Computed values

formula & symmetry & method & result \\
\hline
FeAg5PdCu2 & Fmm2 & PBEsol & conventional cell volume 531.7 Å³; number of formula units Z 4 \\
Li$_{2}$CdSnTe$_{4}$ & I$\bar{4}$, no. 82 & r²SCAN+rVV10 & conventional cell volume 522.2 Å³; number of formula units Z 2 \\
Ga4AlAsPSb3 & P1 & r2SCAN & conventional cell volume 257.4 Å³; number of formula units Z 1 \\
MnFePt$_{2}$Ni$_{4}$ & Pmm2, no. 25 & CHGNet 0.3.0 (machine-learned potential) & conventional cell volume 99.21 Å³; number of atoms in the cell 8 \\
V$_{8}$MoW$_{3}$Ni$_{4}$ & I4/mmm, no. 139 & PET-OMat-S (machine-learned potential) & conventional cell volume (32 atoms) 430.7 Å³ \\
NaFe$_{2}$Se$_{2}$ & C2/m, no. 12 & r2SCAN & conventional cell volume (Z = 2) 197.7 Å³ \\
SrH$_{2}$SnO$_{2}$BrCl & Cm, no. 8 & MACE-MPA-0 (machine-learned potential) & conventional cell volume (16 atoms) 303.6 Å³ \\
Li$_{2}$TiF$_{6}$ & P$\bar{3}$1m, no. 162 & r²SCAN-L & conventional cell volume (9 atoms) 89.59 Å³; volume per atom 9.955 Å³ \\
Hf$_{5}$Nb$_{4}$C$_{6}$ & P1, no. 1 & PET-OMAD-S (machine-learned potential) & conventional cell volume 205.3 Å³; number of atoms in the cell 15 \\
Nb$_{5}$Cr & Cmmm, no. 65 & HSE06 & conventional cell volume (Z = 2) 201.7 Å³ \\
BaLa2SnO6 & R3 & MACE-MPA-0 (machine-learned potential) & conventional cell volume (hexagonal axes) 524.1 Å³; number of formula units Z 3 \\
TaNb$_{3}$As$_{2}$N$_{2}$ & Cm, no. 8 & PET-MAD-S 1.6 (machine-learned potential) & conventional cell volume (16 atoms) 224.6 Å³ \\
Ti$_{5}$TaAl$_{2}$C$_{4}$ & P3m1, no. 156 & SevenNet-l3i5 (machine-learned potential) & conventional cell volume (Z = 1) 154.7 Å³ \\
ZrSnPtS$_{6}$ & P3m1, no. 156 & r²SCAN+rVV10 & conventional cell volume 193.1 Å³; number of atoms in the cell 9; volume per atom 21.46 Å³ \\
Al$_{2}$InP$_{2}$As & Cm, no. 8 & MACE-MPA-0 (machine-learned potential) & conventional cell volume (24 atoms) 559.7 Å³ \\
Pb$_{2}$SnSeTe$_{2}$ & P$\bar{3}$m1, no. 164 & PET-OMat-S (machine-learned potential) & conventional cell volume (Z = 1) 196.7 Å³; volume per atom 32.78 Å³ \\